DFT results

Crystal, Symmetry, Method, Electron band mass [m0]
Rb2Y2SeS3, "P3m1, no. 156", r²SCAN+rVV10, 0.58